Formula  Symmetry  Functional  Remark  ω_max(Γ) [1/cm]
tetragonal K2MoOBr5  I4mm, #107  MACE-MPA-0 (machine-learned potential)  doubtful: it relaxed to a cell whose proportions differ from the given one's by over 8%; without LO-TO splitting  856